DFT-r2SCAN predicts that RbK2ZnH5 (I4/mcm, No. 140) has an electrons per atom (filled shells, H 1s) of 1.6 and a band centre from the valence band top (filled shells, H 1s) of -1.62 eV.
HSE06+D3(BJ) gives Cu2As2ClF9 (P1, No. 1) (middle pair) (remark: not the ground state; doubtful: it includes the strain energy of another functional's geometry) an interaction energy of the pair (negative for attraction) of -0.219 eV.
r²SCAN+rVV10 predicts that C16H8Br2F4N2 (P-1, No. 2) has an electron effective mass of 9.40 m_e.
rMS-RPBEl predicts that Fr2BaCl4 (I4/mmm, No. 139) has a formation energy of -2.17 eV/atom.
DFT-r2SCAN gives Mg2Pd2Al (Immm) (+1.5% uniaxial strain along [001]) a volume of 17.5 Å³/atom.
DFT-r2SCAN gives Zr4CoCuP2 (Pm) a resistivity times mean free path along worst axis of 56.1 ×10⁻¹⁶ Ω m².
rVV10 gives LiScNiGe (F-43m, No. 216) (keeping the LiScNiSi lattice) a largest spin moment on one atom of 0.000 μB.
DFT-r2SCAN gives gamma-InSe (R3m, No. 160) a powder d of 27.2 pm/V, a largest d with pump and harmonic polarised alike of 38.6 pm/V and a Miller ratio of 0.113 pm/V.
r²SCAN + SOC gives CsZnO (Immm, No. 71) a valence spin splitting of 0.00 meV, a valence spin splitting coefficient α of 0.00 eV Å, a conduction spin splitting of 0.00 meV and a conduction spin splitting coefficient α of 0.00 eV Å.
r²SCAN with HSE06 band edges gives a S vacancy in Cu2MgTiS4 (I-42m, No. 121) a transition level above valence band (+2/+1) of 0.37 eV, a transition level below conduction band (+2/+1) of 1.58 eV, a transition level above valence band (+1/0) of 1.46 eV, a transition level below conduction band (+1/0) of 0.49 eV, a transition level above valence band (0/-1) of 1.74 eV and a transition level below conduction band (0/-1) of 0.21 eV.
DFT-r2SCAN predicts that Sc2CuIn (P4/mmm, No. 123) has a quadrupole coupling size (Cu) of 11.1 MHz, a highest NQR line (Cu) of 5.54 MHz, a field gradient Vzz (In) of -7.64 ×10²¹ V/m², a field gradient's asymmetry (In) of 0.00, a quadrupole coupling size (In) of 143 MHz and a highest NQR line (In) of 23.8 MHz.
DFT-r2SCAN gives Ba6Pt2Se (R3, No. 146) a states at the Fermi level per eV per atom of its element (Ba 5d) of 0.76, a states at the Fermi level per eV per atom of its element (Pt 5d) of 0.063 and a states at the Fermi level per eV per atom of its element (Se 4p) of 0.14.
SevenNet-l3i5 (machine-learned potential) predicts that LuScCu2O2Se2 (P4mm, No. 99) (pressurized to 5 GPa) has a volume of 14.8 Å³/atom.
DFT-HSE06 gives the complex formed by F replacing O and a H interstitial in zircon-type HfSiO4 (remark: some electrons of F_O–H_i(-4) may be the host's own; the host may rearrange around F_O(-1)) a binding energy (positive if they attract) (Fermi level at the conduction band's bottom) of 0.32 eV.
MACE-MPA-0 (machine-learned potential) gives Cd2GeSe4 (I-42m, No. 121) (remark: without LO-TO splitting) a highest zone-center phonon of 242 cm-1.
r²SCAN + SOC predicts that FeAs2 (Pnnm, No. 58) has a valence spin splitting of 0.00 meV, a valence spin splitting coefficient α of 0.00 eV Å, a conduction spin splitting of 0.00 meV and a conduction spin splitting coefficient α of 0.00 eV Å.
DFT-r2SCAN predicts that Tm2CdGe2 (P4/mbm, No. 127) has an absorption of a small sphere in water (400 to 700 nm) of 11 μm²/μm³ and an absorption of a small sphere in water (700 to 1350 nm) of 5.0 μm²/μm³.
vdW-DF2 predicts that CdGeSe2 (P4/mmm, No. 123) has a bulk modulus of 49 GPa.
DFT-r2SCAN predicts that LaPtAuIn2 (P4/nmm) has a nearest neighbours (Pt–In) of 2.61 Å, a nearest neighbours (Au–In) of 2.74 Å and a nearest neighbours (La–Pt) of 3.46 Å.
r²SCAN+U predicts that Ba2CaCr2O6 (I4/mmm) has a rms displacement along one axis at 298 K (Ba) of 0.073 Å, a rms displacement along one axis at 298 K (Ca) of 0.077 Å, a rms displacement along one axis at 298 K (Cr) of 0.062 Å and a rms displacement along one axis at 298 K (O) of 0.083 Å.
r²SCAN+rVV10 gives WO(P2O7) (Pnma, No. 62) an electrons per atom (filled shells, W 5d) of 3.1, a band centre from the valence band top (filled shells, W 5d) of -4.93 eV, an electrons per atom (filled shells, P 3p) of 1.1, a band centre from the valence band top (filled shells, P 3p) of -5.84 eV, an electrons per atom (filled shells, O 2p) of 4.9 and a band centre from the valence band top (filled shells, O 2p) of -3.28 eV.
DFT-r2SCAN predicts that K3U2NpO9 (P-3m1) has a calculated band gap of 0.88 eV.
DFT-r2SCAN predicts that HfFe2Al5 (I4/mmm) has a Curie Weiss temperature of 1270 K.
DFT-HSE06 predicts that MgSiO3 post-perovskite (Cmcm) (at 4.5 GPa) has a calculated smallest direct gap of 7.362 eV and a median energy of the optical transitions of 15.99 eV. Experimentally, MgSiO3 (enstatite, Pbca) at ambient pressure has a band gap of 8.8 eV (300 K, normal-incidence specular reflectance).
HISS+SOC gives Ti2Se (P6_3/mmc, No. 194) a density of states within about 0.2 eV of the Fermi level of 0.299 states/eV per atom.
DFT-r2SCAN gives VRh6Ge (P4/mmm, No. 123) a unscreened plasma energy of free electrons of 4.76 eV, a lowest plasmon of 23.06 eV, a plasmonic quality −ε1/ε2 at 633 nm of 0.28, a sunlight absorbed by an opaque piece of 29 %, a daylight through a 10 nm film of 7 % and a width of hyperbolic range of 0.00 eV.
PET-MAD-S 1.6 (machine-learned potential) gives SrGaAlS4 (P4/nbm) a lowest optical phonon at the zone centre (negative if imaginary) of 62.14 cm⁻¹, a mean lattice thermal conductivity at 300 K of 3.240 W/(m K), a lattice thermal conductivity across the c axis at 300 K of 1.990 W/(m K), a lattice thermal conductivity along the c axis at 300 K of 5.740 W/(m K) and a mean lattice thermal conductivity at 300 K with a single isotope of each element of 3.264 W/(m K).
DFT-r2SCAN gives a La2Ti4O11(100) slab (C2/c, No. 15) (top layer O, then La, from the bulk band edges) a surface electron affinity of 2.97 eV.
DFT-HSE06 gives a B-on-Si antisite defect in CaSi(BO3)2 (R-3, No. 148) a transition level above valence band (+3/+2) of 0.57 eV, a transition level below conduction band (+3/+2) of 7.28 eV, a transition level above valence band (+2/+1) of 1.40 eV, a transition level below conduction band (+2/+1) of 6.46 eV, a transition level above valence band (+1/-1) of 2.24 eV and a transition level below conduction band (+1/-1) of 5.61 eV.
MACE-MPA-0 (machine-learned potential) predicts that PtSbTe (Pmn2_1, No. 31) has a formation energy of -0.43 eV/atom.
DFT-r2SCAN gives TiRhZnAl (F-43m, No. 216) a shear modulus of 51.8 GPa, a Young's modulus of 141 GPa, a Poisson ratio of 0.36, a density of 7.08 g/cm³, a hydrostatic bulk modulus of 167 GPa and a universal anisotropy index of 5.5.
DFT-r2SCAN gives PdSe2 (C2/c, No. 15) a magnetic moment of 0.00 μB/atom.